ullmannite-type IrSbSe [#198] was studied in r2SCAN meta-GGA, where its cell volume equals 241.7 Å³ and its number of formula units Z equals 4.

Zr2GaP [R-3m] was studied in OFR2, where its cell volume (hexagonal axes) equals 228.5 Å³ and its number of formula units Z equals 3.